We ran r²SCAN and r²SCAN+rVV10 on ordered Mg0.5Hg0.25Cd0.25Se in I-42m and found that its highest LO frequency of the IR-active modes is 317 cm⁻¹.

When Na4RuH6 in R-3c is calculated with r²SCAN, the highest LO frequency of the IR-active modes is 1441 cm⁻¹.

We ran r²SCAN and r²SCAN+rVV10 on ordered Hg0.5Cd0.5Te in Pbcn and found that its highest LO frequency of the IR-active modes is 197 cm⁻¹.

We ran r²SCAN on scheelite-type samarium(III) arsenate and found that its highest LO frequency of the IR-active modes is 891 cm⁻¹.

We ran r²SCAN on Pr(HCO2)3 in R3m and found that its highest LO frequency of the IR-active modes is 3035 cm⁻¹.

When NaBaCe2(CO3)4F in P63/mmc is calculated with r²SCAN+U and HSE06, the highest LO frequency of the IR-active modes is 1564 cm⁻¹.

When BaSrMgP2 in Cmc21 is calculated with r²SCAN and r²SCAN+rVV10, the highest LO frequency of the IR-active modes is 350 cm⁻¹.

We ran r²SCAN on scheelite-type LiBiF4 and found that its highest LO frequency of the IR-active modes is 551 cm⁻¹.

When BaCr(AsO4)2 in C2/m is calculated with r²SCAN+U and HSE06, the highest LO frequency of the IR-active modes is 920 cm⁻¹.

We ran r²SCAN and r²SCAN+rVV10 on SrAg2SiSe4 in I222 and found that its highest LO frequency of the IR-active modes is 428 cm⁻¹.

When LaAu2(SO4)4 in C2/m is calculated with r²SCAN and HSE06, the highest LO frequency of the IR-active modes is 1277 cm⁻¹.

When La2MgZnSe5 in Cmc21 is calculated with r²SCAN, the highest LO frequency of the IR-active modes is 264 cm⁻¹.

We ran r²SCAN+U and HSE06 on chromous orthosilicate in Fddd and found that its highest LO frequency of the IR-active modes is 1022 cm⁻¹.

When magnesium orthotellurate in R-3 is calculated with r²SCAN, the highest LO frequency of the IR-active modes is 802 cm⁻¹.

We ran r²SCAN on CdSb2O6 in P-31m and found that its highest LO frequency of the IR-active modes is 698 cm⁻¹.

We ran r²SCAN on Ba8CaB6N12 in Pm-3m (remark: has imaginary modes) and found that its highest LO frequency of the IR-active modes is 1739 cm⁻¹.

We ran r²SCAN on Ag2MgSnS4 in P-42m and found that its highest LO frequency of the IR-active modes is 370 cm⁻¹.

When stannite-type Cu2CoSiS4 is calculated with r²SCAN and PBEsol+U, the highest LO frequency of the IR-active modes is 503 cm⁻¹.

When Ba3AlS4Cl in Pnma is calculated with r²SCAN and r²SCAN+rVV10, the highest LO frequency of the IR-active modes is 524 cm⁻¹.

When CaFe3O5 in Cmcm is calculated with r²SCAN+U and HSE06, the highest LO frequency of the IR-active modes is 710 cm⁻¹.

We ran r²SCAN and r²SCAN+rVV10 on Ge3TeSe2 in P3m1 and found that its highest LO frequency of the IR-active modes is 204 cm⁻¹.